Calculations on Cs2W3O9(TeO3) in P6_3, no. 173 with SCAN yield a unit cell volume (36 atoms) of 580.3 Å³.
With PBEsol, we obtain for InGa5N4As2 in P1, no. 1 a cell volume of 181.5 Å³ and a number of atoms in the cell of 12.
With r2SCAN, we obtain for ScZrTa2C4 in I4/mmm a unit cell volume (Z = 2) of 188.2 Å³.
With r2SCAN+rVV10, we obtain for Ba6Ti5GeO18 in Amm2, no. 38 a unit-cell volume (Z = 2) of 759.6 Å³.